{"formula": "KTl2PdF6", "sg": "P21/c", "xc": "r2SCAN", "conventional cell volume (Z = 2) [Å³]": 360.6}